Calculated properties

Compound, Space group, Method, Formation energy per atom [eV atom⁻¹]
AuCuLaGe2, "I-4m2, tetragonal", r2SCAN, -0.62